VCo2F6 [P4_2/mnm, no. 136] was studied in r2SCAN+U, where its total magnetic moment per formula unit equals 0.00 μB.